crystal, space group, system, theory, remark, result, expt.
double perovskite Ba2MgWO6, "Fm-3m, cubic", -, G0W0 with the Bethe-Salpeter equation (from r²SCAN), -, theoretical G0W0+BSE optical gap 3.73 eV; energy of the lowest-lying direct excitonic state at the G₀W₀+BSE level 3.79 eV; theoretical binding energy of the exciton associated with the optical gap 1.04 eV, -
titanium niobium antimonide (Ti3Nb3Sb2), "R32, rhombohedral", -, r2SCAN, -, interband contribution to ε2 at 0.5 eV 76; interband contribution to ε2 at 0.75 eV 39; interband contribution to ε2 at 1 eV 32; interband contribution to ε2 at 1.25 eV 34; interband contribution to ε2 at 1.5 eV 31; interband contribution to ε2 at 2 eV 26, -
film of ZrSiS(001) on InGaN2(100) [wurtzite (11-20)], -, -, r²SCAN+rVV10, this method failed a lab check: work of separation, interface separation energy 0.506 J/m2, -
PaHSeCl, "R3m, rhombohedral", -, r²SCAN+rVV10, -, "ħω_p 0.68 eV; vF,rms 0.93 ×10⁵ m/s; λ × ρ0 132 ×10⁻¹⁶ Ω m²; minimum plasma frequency 0.33 eV; plasma frequency along the direction where it is highest 0.79 eV; resistivity scaling figure of merit ρλ for the best axis 109 ×10⁻¹⁶ Ω m²", -
iron indium tantalum oxide (Fe2InTaO6), "R3, rhombohedral", -, PET-OMat-S (machine-learned potential), -, VRH shear modulus G 51.48 GPa; E_VRH 139.3 GPa; elastic stiffness constant C11 247.6 GPa; elastic stiffness constant C12 136.6 GPa; elastic stiffness constant C13 114.6 GPa; elastic stiffness constant C33 208.0 GPa, -
scandium ruthenium gallium silicide (Sc2Ru5GaSi2), "P4/mbm, tetragonal", isolated Sb impurity, r2SCAN, it replaces Ga, dissolution energy at saturation 0.06 eV; volume change 6.4 Å³ per solute atom, -
indium iridium selenide (InIrSe3), "R-3, rhombohedral", -, r²SCAN+rVV10, -, mean net atomic charge of In from Bader analysis 1.17 e; mean net atomic charge of Ir from Bader analysis 0.27 e; mean net atomic charge of Se from Bader analysis -0.48 e, -
wurtzite CdSe, -, -, r²SCAN+rVV10, -, zz component of the Cd electric-field-gradient tensor in its principal axis system 0.23 ×10²¹ V/m²; electric field gradient asymmetry η at the cadmium nucleus 0.00; zz component of the Se electric-field-gradient tensor in its principal axis system 0.169 ×10²¹ V/m²; electric field gradient asymmetry η at the selenium nucleus 0.00, -
LiCuF4, P21/c, -, r²SCAN shifted to the HSE06 gap, -, direct-transition absorption onset at α = 1 × 10⁴ cm⁻¹ 3.46 eV; theoretical absorption onset energy minus bandgap 0.18 eV; direct-transition absorption onset at α = 10 × 10⁴ cm⁻¹ 3.46 eV; direct-transition absorption coefficient α(589 nm) 0.00 per μm; ideal solar conversion efficiency of a 0.5 micron thick PV cell without phonon-assisted absorption 1.4 %, -
Mg-Zr-Pd compound MgZr3Pd12, "P4/mmm, tetragonal", -, r2SCAN, -, interband contribution to ε2 at 0.5 eV 38; interband contribution to ε2 at 0.75 eV 15; interband contribution to ε2 at 1 eV 5.4; interband contribution to ε2 at 1.25 eV 7.3; interband contribution to ε2 at 1.5 eV 18; interband contribution to ε2 at 2 eV 43, -
brannerite-type MgV2O6, "C2/m, monoclinic", "O_i center, under the most favorable growth conditions for the defect", r²SCAN with HSE06 band edges, -, defect formation energy with EF halfway between the VBM and CBM 2.69 eV, -
Y4Bi2SbSe, P2/m, -, r²SCAN+rVV10, -, hyperbolic window width 0.00 eV; average imaginary part of the interband relative permittivity (800–2500 nm) 3.6, -
VSiO3, "C2/c, monoclinic", -, r²SCAN+U, -, paramagnetic Curie–Weiss temperature -689 K, -
Sr-Ca-Au-Zn compound SrCaAu2Zn2, "Pmc2_1, orthorhombic", 1/1 superlattice, r2SCAN, -, density 8.065 g cm⁻³; avg. NN distance rNN 2.818 angstrom; a-axis length 4.591 angstrom; unit-cell edge length b 7.821 angstrom; lattice parameter c 7.482 angstrom; avg. distance from Sr to its 16 NNs 3.453 angstrom, -
Ba3Te2O9, "P6_3/mmc, hexagonal", -, r2SCAN, -, theoretical minimum direct band gap with spin-orbit coupling 3.41 eV, -
Mg6ZnIn, P-6m2, -, r2SCAN, -, magnitude of e²qQ/h at the In site 17.7 MHz; highest In NQR frequency 2.94 MHz, -
barium palladium platinum antimonide (Ba2Pd6PtSb), "C2/m, monoclinic", -, r2SCAN, -, 46 component of the elastic stiffness tensor in Voigt notation -7.5 GPa, -
Ca2SiO4, "P2_1/m, monoclinic", -, r2SCAN, has imaginary modes, high-frequency dielectric constant ε∞ 2.97; refractive index n 1.72; birefringence 0.031; below-gap reflectance 0.071; optical polarizability 8.67 Å³ per formula unit; frequency of the highest polar LO mode 1025 cm^-1, "Ca2SiO4 (larnite): refractive index = 1.715 (at 589 nm, single tabulated value); Ca2SiO4 (larnite, P21/c): size of the birefringence = 0.023 (at 589 nm)"
Fm-3m KI(100) on I4/mmm Sr4P2O(001), -, -, r²SCAN+rVV10, -, interface separation energy 0.609 J/m2; shortest nearest-neighbor distance across the interface 3.31 angstrom; interfacial dipole shift 0.291 eV, -
barium chromium neptunium oxide (Ba3Cr2NpO9), "P-3m1, trigonal", -, r²SCAN+U, -, energy above the convex hull 0.0 meV per atom; density 7.31 g cm⁻³; formation enthalpy with spin-orbit coupling -3.038 eV atom⁻¹, -
sodium strontium copper fluoride (NaSrCuF6), "P312, trigonal", "neutral Sr_i center, 27-atom supercell, referenced to the pure elements", HSE06, doubtful: it includes the strain energy of another functional's geometry, formation energy -8.9 eV, -
mercury beryllium telluride (Hg2BeTe3), "Cmc2_1, orthorhombic", -, r²SCAN+rVV10 and r²SCAN, -, centre wavenumber of the strongest Raman band 72 cm^-1; percent of the area under the Raman spectrum due to the strongest band 22; Raman scattering efficiency of the most intense mode 5800 ×10⁻⁹ per cm per sr; Raman scattering efficiency integrated over the whole spectrum 26000 ×10⁻⁹ per cm per sr; average electronic dielectric constant 10.25, -
Ruddlesden–Popper Ba3Sn2O7, -, "Va_Ba center, 4e Wyckoff site, (x, y, z) = (0, 0, 0.19)", r²SCAN with HSE06 band edges, further charges may be stable, "zero-phonon line energy E_ZPL for capture of an electron by the defect with charge -1 2.44 eV; Franck-Condon shift dFC for capture of an electron by a center of charge -1 0.89 eV; ⟨ħω⟩ (e⁻ capture, initial q = -1) 48 meV; lower bound on the electron–phonon coupling strength (Huang–Rhys S) for electron capture at defect charge -1 18.7; classical barrier for electron capture by multiphonon emission at a center of charge -1 0.67 eV; Eem (radiative e⁻ capture, initial charge -1) 1.55 eV", -
ilmenite-type ZnSnO3, -, -, DD-r²SCANH with spin-orbit coupling, -, Eg^dir − Eg (DD-r2SCANH) 0.07 eV, -
"amorphous Ge-Te-Sb-Sn (30 at.% Te, 15 at.% Sb and 5 at.% Sn, balance Ge)", -, -, r²SCAN+rVV10, a learned potential made the glass, density 5.64 g cm⁻³, -
cesium vanadium molybdenum fluoride (CsVMoF6), "Imma, orthorhombic", -, r²SCAN+U, -, net magnetic moment μ 0.7 μB/atom, -
K2BaBe2H8, R-3m, -, r2SCAN, -, Be–H nearest-neighbor distance 1.45 angstrom; Ba–H nearest-neighbor distance 2.68 angstrom; K–H nearest-neighbor distance 2.72 angstrom, -
barium palladium phosphide (BaPdP), "P6_3/mmc, hexagonal", -, LDA, -, volume per atom 23 A^3/atom, -
cesium lithium manganese chloride (Cs2LiMnCl6), "C2/m, monoclinic", -, r²SCAN+U+rVV10, -, zz component of the Cs electric-field-gradient tensor in its principal axis system 4.09 ×10²¹ V/m²; electric field gradient asymmetry η at the cesium nucleus 0.62; magnitude of e²qQ/h at the Cs site 0.339 MHz; highest Cs NQR frequency 0.070 MHz; zz component of the Li electric-field-gradient tensor in its principal axis system -0.071 ×10²¹ V/m²; electric field gradient asymmetry η at the lithium nucleus 0.58, -
Ti3Se2S4, "C2/m, monoclinic", under 1 GPa pressure, r2SCAN, -, density of states N(E) averaged over approximately EF ± 0.2 eV 0.130 states/eV per atom, -
thallium calcium copper fluoride (Tl3CaCu2F9), "C2, monoclinic", -, r²SCAN+U, -, thallium 6s occupation number per atom 1.9; barycentre of the filled part of the Tl 6s band referenced to the valence band edge Ev -1.95 eV; thallium 6p occupation number per atom 0.5; barycentre of the filled part of the Tl 6p band referenced to the valence band edge Ev -2.98 eV; copper 3d occupation number per atom 9.1; barycentre of the filled part of the Cu 3d band referenced to the valence band edge Ev -3.01 eV, -
Li4Sc3NpTe8, R-3m, -, r²SCAN+rVV10 shifted to the HSE06 gap, -, no(589 nm) 2.67; refractive index for 589 nm light polarised parallel to the c-axis 3.09, -